Simulation summary

We ran vdW-DF3-opt2 on LiMgSc2Pt2 (P-1) and found that its V/N is 17.6 Å³ per atom. We ran r2SCAN+rVV10 on Hf(BH4)4 (#215) and found that its valence-band separation E_v1 − E_v2 is 0.39 eV. We ran r²SCAN on ScZr6Fe2 (#12) and found that its electronic density of states at the Fermi level N(E_F) is 0.82 per eV per atom. We ran r2SCAN+rVV10 with HSE06 band edges on the hexagonal Si3N4 (10-10)/Ba2TiO4 (001) interface and found that its valence band discontinuity ΔE_v (positive if higher in the film) is 1.19 eV and its conduction band discontinuity ΔE_c (positive if higher in the film) is 1.21 eV. When AuNb(PO4)2 (#12) is calculated with r²SCAN, the electron DOS effective mass is 2.1 m₀, the effective density of states in the conduction band at 300 K is 7.5e+19 cm⁻³, the spacing of the two lowest CBs is 0.09 eV, the hole effective mass is 9.7 m₀, the hole DOS mass m_dh is 11 m₀ and the effective density of states at the valence band edge at 300 K is 9.1e+20 cm⁻³. We ran r²SCAN on ThSi2-type BaGe2 (#141) and found that its bulk modulus B is 44 GPa. We ran rVV10 on Bi3SbSSeTe4 (#8) and found that its computed bandgap is 0.42 eV. When holes in Nb3S5 (P1) is calculated with r2SCAN + SOC (remark: The undoped crystal's own electrons and holes change the coefficient by 10 μV/K or more up to 10²⁰ per cm³ at 300 K, up to 10²⁰ at 600 K and up to 10²⁰ at 900 K, and the second set's often at heavier doping and lower temperature too. Those values hang on the overlap, and on giving electrons and holes the same relaxation time. r2SCAN can close a real gap. HSE06 gives these bands no gap), the Seebeck coefficient α for a doping density of 1e+18/cm³ at 900 K is 77 μV/K, the Seebeck coefficient α for a doping density of 1e+19/cm³ at 900 K is 77 μV/K, the Seebeck coefficient α for a doping density of 1e+20/cm³ at 900 K is 78 μV/K and the Seebeck coefficient α for a doping density of 1e+21/cm³ at 900 K is 55 μV/K. When KNiAl2(PO4)3·2H2O (#15) is calculated with r2SCAN+U, the stiffness coefficient c44 is 38.3 GPa, the stiffness coefficient c55 is 50.9 GPa, the stiffness coefficient c66 is 43.5 GPa, the stiffness coefficient c15 is -26.6 GPa, the stiffness coefficient c25 is 11.8 GPa and the stiffness coefficient c35 is -4.8 GPa. We ran HSE06 + SOC on conduction electrons in Ge3Si13 (#1) and found that its (S²σ/τ)_max at T = 300 K is 15 ×10¹⁰ W/(m K² s), its (S²σ/τ)_max at T = 600 K is 40 ×10¹⁰ W/(m K² s) and its (S²σ/τ)_max at T = 900 K is 69 ×10¹⁰ W/(m K² s). When SrCu2Se2 (C2/c) is calculated with GGA-PBEsol (remark: doubtful), the static dielectric constant is 13.9. When As on La's site in amorphous La2O3 (mean over sites) is calculated with HSE (remark: this method missed its lab check; a learned potential made the glass), the vertical level position in the gap measured from E_V, charge change +1 to +2 is 0.70 eV, the vertical charge transition level below the CBM, charge +1 to +2 is 4.04 eV, the vertical level position in the gap measured from E_V, charge change +1 to 0 is 3.55 eV, the vertical charge transition level below the CBM, charge +1 to 0 is 1.19 eV, the vertical level position in the gap measured from E_V, charge change -1 to 0 is 1.38 eV and the vertical charge transition level below the CBM, charge -1 to 0 is 3.36 eV. We ran r²SCAN on Hf4Zn2CN (#164) and found that its N-site V_zz is -0.50 ×10²¹ V/m², its η_Q(N) is 0.00, its magnitude of the N quadrupole coupling constant is 0.248 MHz and its maximum nitrogen nuclear quadrupole resonance (NQR) frequency is 0.186 MHz. When ZrSnTe3 (Pnma) is calculated with r2SCAN+rVV10, the V/N is 33.0 Å³ per atom. When SrGaF5 (#87) is calculated with r2SCAN shifted to the HSE06 gap, the zero-frequency electronic refractive index is 1.45, the electronic dielectric constant is 2.11, the index of refraction at 589 nm is 1.46, the long-wavelength birefringence is 0.002, the birefringence at 589 nm is 0.002 and the V_d is 110. When Rb2NiCl6 (#225) is calculated with r2SCAN+U+rVV10, the energy above the ground-state hull is 75 meV atom⁻¹ and the density is 3.26 g/cm^3. As measured, Zr3N4 (cubic (c-Zr3N4), I-43d) has a density of 7.15 g/cm³. We ran r²SCAN on Zr3N4 (Pnma) and found that its energy above the ground-state hull is 0.0 meV atom⁻¹, its cohesive energy is 6.98 eV atom⁻¹ and its density is 6.30 g/cm^3. When CrPS4 (C2/m) (at 300 K) is calculated with r2SCAN+rVV10, the median mean free path of heat-carrying phonons is 80 nm, the median group speed of heat-conducting phonon modes is 3.0 km/s and the median τ of heat-carrying phonons is 26 ps. We ran r2SCAN+rVV10 on CrSnV3Te8 (R3m) and found that its saturation magnetization is 0.28 T and its spin polarization of the density of states at the Fermi level is 74 %. We ran r2SCAN+rVV10 on AgGaSe2 (110) grown on hexagonal CuAlO2 (10-10) and found that its work of separation W_sep is 0.496 J/m^2, its minimum atom–atom distance between film and substrate is 1.88 angstrom and its interface dipole is 0.302 eV. When WO2(SeO3) (Cc) is calculated with r²SCAN, the rate of change of the band gap with pressure is -46.2 meV/GPa, the computed V(dE_g/dV) is 1.98 eV, the computed direct-gap volume deformation potential a_V is 1.81 eV and the bulk modulus (K) is 42.9 GPa. We ran r²SCAN on Sr2YPt9 (#166) and found that its average Bader volume of Sr is 16.2 Å^3, its average Bader volume of Y is 15.6 Å^3 and its average Bader volume of Pt is 19.9 Å^3. When Sc3Se2S2 (C2/m) is calculated with r²SCAN, the density is 3.98 g/cm^3, the ΔE vs. competing phases is 3 meV atom⁻¹, the cohesive energy is 5.39 eV atom⁻¹ and the DOS at E_F is 0.29 per eV per atom. We ran r2SCAN+rVV10 on Cs2MnP2Se6 (#14) and found that its magnitude of the Mn quadrupole coupling constant is 8.17 MHz, its maximum manganese nuclear quadrupole resonance (NQR) frequency is 2.34 MHz, its P-site V_zz is -0.80 ×10²¹ V/m² and its η_Q(P) is 0.22. We ran r²SCAN on Hf2Cu3Ga (#69) and found that its volume-normalized absorption cross section of a small nanosphere in water (400–700 nm) is 18 μm²/μm³ and its volume-normalized absorption cross section of a small nanosphere in water (700–1350 nm) is 6.9 μm²/μm³. We ran r²SCAN on LaMg3In2 (C2/m) and found that its avg. Bader charge (La) is 1.26 e, its avg. Bader charge (Mg) is 1.23 e and its avg. Bader charge (In) is -2.48 e. We ran the study of adsorption in HSE06+D4 (starting from r2SCAN's structures) on the (103) surface of DyNi2P2 (I4/mmm) and found that its COOH adsorption energy (HSE06+D4) is -1.65 eV, its HSE06-D4 relative adsorption energy ΔΔE_ads(COOH − HCOO) is 1.18 eV and its HCOO adsorption energy (HSE06+D4) is -2.83 eV. We ran HSE06 + SOC on In0.25Al0.75As/Al0.3125Ga0.6875As0.625Sb0.375 on GaAs(001) and found that its conduction band discontinuity ΔE_c (positive if higher in the second layer) is 0.152 eV, its valence band discontinuity ΔE_v (positive if higher in the first layer) is -0.733 eV, its computed energy gap of the first layer is 1.79 eV and its computed energy gap of the second layer is 1.21 eV. When Ag2CdSnS4 (#6) (uniaxially strained by +3% along [100]) is calculated with GGA-PBEsol, the wavenumber of the lowest-lying optical phonon at the Brillouin zone centre (negative if imaginary) is 28.10 cm-1. We ran r²SCAN on TiW4Si10 (#139) (remark: metallic, and in good metals electrons carry most of the heat) and found that its bulk modulus divided by modulus of rigidity is 1.14, its longitudinal elastic wave velocity (v_l) is 7.29 km/s, its sound velocity v_T (shear mode) is 4.63 km/s, its average acoustic velocity is 5.09 km/s, its Debye temperature is 636 K and its theoretical minimum κ_L is 1.6 W/mK. We ran r²SCAN on K2Cu4Sc4S9 (C2/m) and found that its Cu–S nearest-neighbor distance is 2.28 angstrom, its Sc–S nearest-neighbor distance is 2.55 angstrom and its K–S nearest-neighbor distance is 3.10 angstrom. We ran r²SCAN on LaIr2Ga2 (#129) and found that its volume-normalized absorption cross section of a small nanosphere in water (400–700 nm) is 14 μm²/μm³ and its volume-normalized absorption cross section of a small nanosphere in water (700–1350 nm) is 4.8 μm²/μm³.